| formula | symmetry | theory | DOS(E_F) [per eV per atom] |
|---|---|---|---|
| manganese nickel arsenide (MnNi14As) | P4/mmm, no. 123 | r2SCAN | 1.20 |
| manganese iron silicide (MnFe6Si) | Cmmm, no. 65 | r2SCAN | 0.53 |